Computed values

Q: What does r2SCAN with HSE06 band edges give for O replacing As (O_{As}) in chalcopyrite BeSnAs2?
A: The number of unpaired electrons in the +1 charge state is 0.00, the number of unpaired electrons in the 0 charge state is 1, the number of unpaired electrons in the -1 charge state is 0.00 and the number of unpaired electrons in the -2 charge state is 1.

Task: estimate the r2SCAN+rVV10 with HSE06 band edges result for Cl replacing S (Cl_{S}) in niobium trisulfide (space group No. 14) (site 4e at 0.13 0.07 0.92).
Answer: number of unpaired electrons in the +1 charge state 0.00, number of unpaired electrons in the 0 charge state 1 and number of unpaired electrons in the -1 charge state 0.00

Task: estimate the r2SCAN with HSE06 band edges result for a Mg-on-Al antisite defect (Mg_{Al}) in calcium ferrite-type magnesium aluminate (site 4c at 0.06 0.25 0.38) (remark: further charges may be stable).
Answer: number of unpaired electrons in the 0 charge state 1 and number of unpaired electrons in the -1 charge state 0.00

Q: What does r2SCAN with HSE06 band edges give for Be on B's site in Ca3B2N4 (space group Pnnm) (site 8h at 0.24 0.0 0.26) (remark: further charges may be stable)?
A: The number of unpaired electrons in the 0 charge state is 1 and the number of unpaired electrons in the -1 charge state is 0.00.

Q: What does r2SCAN+rVV10 with HSE06 band edges give for an As-on-Cl antisite defect (As_{Cl}) in Ca3AsCl3 (space group No. 221)?
A: The number of unpaired electrons in the +1 charge state is 1, the number of unpaired electrons in the 0 charge state is 2, the number of unpaired electrons in the -1 charge state is 1 and the number of unpaired electrons in the -2 charge state is 0.00.

Task: estimate the r2SCAN with HSE06 band edges result for F replacing S (F_{S}) in CuBS2 (space group No. 122).
Answer: number of unpaired electrons in the +1 charge state 0.00, number of unpaired electrons in the 0 charge state 1 and number of unpaired electrons in the -1 charge state 0.00

Q: What does r2SCAN+rVV10 with HSE06 band edges give for a Sn vacancy (V_{Sn}) in zinc tin selenide (Zn2SnSe4) (space group No. 82) (remark: further charges may be stable)?
A: The number of unpaired electrons in the +2 charge state is 0.00, the number of unpaired electrons in the +1 charge state is 1, the number of unpaired electrons in the 0 charge state is 0.00 and the number of unpaired electrons in the -1 charge state is 1.

Q: What does r2SCAN with HSE06 band edges give for Al replacing Mg (Al_{Mg}) in Cu2MgSiSeS3 (space group No. 8)?
A: The number of unpaired electrons in the +1 charge state is 0.00, the number of unpaired electrons in the 0 charge state is 1 and the number of unpaired electrons in the -1 charge state is 0.00.